DFT results

compound & space group & case & theory & remark & result & observed \\
\hline
NaTcF$_5$ & C2/c & - & hybrid DFT (HSE06) & - & calculated direct band gap 3.51 eV & - \\
Ge & - & substitutional Zn atom, at the defect's most favorable μ limit & r2SCAN with HSE06 band edges & further charges may be stable & defect formation energy E^f for a mid-gap Fermi level 0.67 eV & - \\
ordered Cs$_{0.375}$Rb$_{0.625}$H & R-3m & - & r2SCAN+rVV10 & - & electron effective mass 0.51 m₀ & - \\
In$_{1.792}$Sc$_{0.208}$O$_3$ & Ia-3 & disordered solid solution & DFT (r2SCAN) & - & average In–O bond length 2.19 Å; average Sc–O bond length 2.14 Å & - \\
Al$_{0.52}$Ca$_{0.39}$Ge$_{0.09}$O$_{1.35}$ glass & - & - & r2SCAN+rVV10 & a learned potential made the glass & density 3.071 g/cm3; elastic modulus 90.234 GPa; average number of nearest neighbors per cation 4.791; bond length averaged over all bonds 2.056 Å; energy of formation ΔE$_f$ -3.115 eV atom⁻¹ & - \\
tantalum nitride (10-10) (P-62m) contact on Ba$_5$Nb$_4$O$_{15}$(0001) & - & - & r2SCAN+rVV10 with HSE06 band edges & this method failed a lab check: a barrier's change between two metals on one substrate & φ$_{Bn}$ 0.234 eV; φ$_{Bp}$ 3.87 eV & - \\
NaPTeO$_5$ & P-1 & - & DFT (r2SCAN) & - & electron Fröhlich parameter α$_e$ 3.84; electron-polaron binding energy E$_b$ 267 meV; electron polaron mass 3.6 m₀; Fröhlich polaron coupling constant for holes 4.86; hole-polaron binding energy E$_b$ 326 meV; averaged LO-phonon energy E$_{LO}$ 66 meV & - \\
CrTaMoO6 & C2/c & - & r2SCAN+U & - & Curie temperature (Tc) 45 K; mean-field ordering temperature 100 K; Weiss constant θ 81 K; spin-wave bandwidth 43 meV; magnon stiffness constant D 8.4 meV Å²; exchange stiffness constant A$_{ex}$ 0.17 pJ/m & - \\
Ba3SnAs4 & Pnma & - & r2SCAN+rVV10 shifted to the HSE06 gap & - & calculated absorption onset relative to the band gap 0.15 eV; optical absorption edge at 10 μm⁻¹ (direct transitions only) 1.31 eV; linear absorption coefficient (direct transitions, 589 nm) 26 per μm; limiting efficiency of a 0.5-micrometre-thick solar cell based on the direct absorption spectrum 28.0 % & - \\
Mg3Ag6Ga & P21/m & - & DFT (r2SCAN) & - & Ag 4d electron count per atom (filled states) 9.9; band center ε_4d − E$_F$ of occupied Ag states -5.28 eV; Ga 4s electron count per atom (filled states) 1.5; band center ε_4s − E$_F$ of occupied Ga states -6.25 eV; Ga 4p electron count per atom (filled states) 2.8; band center ε_4p − E$_F$ of occupied Ga states -3.28 eV & - \\
Ga$_2$GeO$_5$ & Pnnm & - & DFT (r2SCAN) & - & density 4.94 g/cm3; signed distance to the hull of all other phases (positive above) 14 meV per atom; E$_{coh}$ 4.94 eV atom⁻¹ & density 4.98 g/cm³ \\
Al$_2$Si$_2$O$_5$(OH)$_4$ & Cc & (010) face, top layer SiO (out of AlSiO$_2$H), then O, O, H, AlOH (out of AlSiO$_2$H) and SiO$_2$, from the bulk band edges & hybrid DFT (HSE06) & - & surface IP 9.13 eV & - \\
Y$_6$SbSe$_5$ & C2/m & - & r2SCAN+rVV10 & - & C$_{11}$ 132 GPa; C$_{12}$ 46.4 GPa; C$_{13}$ 66.3 GPa; C$_{22}$ 133 GPa; C$_{23}$ 67.0 GPa; C$_{33}$ 112 GPa & - \\
Ag2MgSnS4 & P-42m & - & DFT (r2SCAN) & signs depend on the cell's orientation & piezoelectric stress constant (e$_{14}$) -0.27 C m⁻²; piezoelectric stress constant (e$_{36}$) -0.29 C m⁻² & - \\
antiperovskite Mn3ZnN & Pm-3m & - & DFT (r2SCAN) & - & magnetic moment per atom 0.00 μB per atom & - \\
CsHgRuBr6 & C2 & - & r2SCAN+rVV10 & - & magnetic moment per atom 0.11 μB per atom & - \\
Mg2Cd3S5 & Imm2 & (010) surface, 10.2 Å film & DFT (PBEsol) & - & γ$_{surf}$ 0.59 J m-2 & - \\
PdPtCu$_2$ & P4/mmm & - & DFT (r2SCAN) & - & imaginary part of the interband dielectric function at 3 eV 12; imaginary part of the interband dielectric function at 5 eV 5.5 & - \\
HfTiInC & P-3m1 & - & DFT (r2SCAN) & - & compression modulus 137 GPa & - \\
RuAuCd2In2 & P4/mmm & - & MACE-MPA-0 (machine-learned potential) & - & volume 23.1 Å^3/atom & - \\
Y$_2$C$_2$S & C2/c & - & DFT (r2SCAN) & - & rigidity modulus 58.9 GPa; Young's modulus E 147 GPa; transverse contraction ratio 0.25; density 4.51 g/cm3; modulus of hydrostatic compression 96.3 GPa; A$_U$ 0.43 & - \\
MnAl$_2$B & Pmmm & - & DFT (r2SCAN) & - & E$_f$ -0.20 eV atom⁻¹ & - \\
CsK2ScF6 & P21/c & - & DFT (r2SCAN) & - & energy offset between the first and second valence bands 0.00 eV & - \\
FePS & P2$_1$/c & N on the S site & r2SCAN with HSE06 band edges & - & 0–0 transition energy for hole capture starting from charge state -1 0.81 eV; Franck-Condon shift d$_{FC}$ for capture of a hole by a center of charge -1 0.20 eV; mean phonon energy E$_{ph}$ for capture of a hole by the -1 charge state 42 meV; lower-bound estimate of the Huang–Rhys parameter S for hole trapping in charge state -1 4.7; classical NMP hole-capture barrier (initial charge state -1) 0.48 eV; emission maximum assuming radiative hole capture by a center of charge -1 0.62 eV & - \\